Computed values

Q: What does PBEsol give for Sc3InAl2N6 (Pmmm)?
A: The unit cell volume is 126.9 Å³, the number of atoms in the cell is 12 and the volume per atom is 10.57 Å³.

Q: What does r²SCAN give for ZnHfN (Pmm2)?
A: The unit-cell volume (Z = 26) is 999.2 Å³ and the volume per atom is 12.81 Å³.

Task: estimate the r²SCAN result for Cs2S2O6 (P63mc).
Answer: unit cell volume (20 atoms) 407.4 Å³

Task: estimate the PBEsol result for shandite-type Ni₃Tl₂S₂.
Answer: volume of the unit cell (hexagonal axes, Z = 3) 348.4 Å³ and volume per atom 16.59 Å³

Q: What does vdW-DF3-opt2 give for InGeSe (R-3m)?
A: The unit cell volume (hexagonal axes, Z = 6) is 498.2 Å³ and the volume per atom is 27.68 Å³.

Task: estimate the r²SCAN result for SbAs (antimony arsenide) (P2/m).
Answer: cell volume V (4 atoms) 111.6 Å³

Q: What does PBE give for ZrTiVSi₃ (Amm2)?
A: The cell volume (12 atoms) is 187.5 Å³.

Q: What does LDA give for BaIn2SnO6 (R3)?
A: The unit cell volume (hexagonal axes, Z = 3) is 414.1 Å³.

Q: What does r2SCAN+rVV10 give for CdCl2-type NiCl2 (R-3m)?
A: The volume of the conventional unit cell (hexagonal axes) is 175.7 Å³, the number of formula units Z is 3 and the volume per atom is 19.52 Å³.

Task: estimate the r2SCAN+rVV10 result for FeNb₃Se₈ (P3̄m1).
Answer: unit-cell volume 265.7 Å³ and number of formula units Z 1

Q: What does rVV10 give for AlBrI2 (Cm)?
A: The conventional cell volume (Z = 2) is 299.1 Å³.

Q: What does PBE give for Ba2SrZr2Nb2O12 (R-3m)?
A: The volume of the unit cell (hexagonal axes, 57 atoms) is 845.4 Å³.

Task: estimate the PBEsol result for HgZn₅S₄Se₂ (P3m1).
Answer: unit cell volume (Z = 1) 254.2 Å³

Task: estimate the r2SCAN-L result for PdCu₄Bi (F4̄3m).
Answer: unit cell volume 355.5 Å³ and number of formula units Z 4

Task: estimate the WC result for LiAlGe (P4/nmm).
Answer: cell volume V 109.4 Å³ and number of atoms in the cell 6

Q: What does PBEsol+U give for Hg₃ZnTe₄ (Amm2)?
A: The cell volume V is 529.3 Å³, the number of formula units Z is 2 and the volume per atom is 33.08 Å³.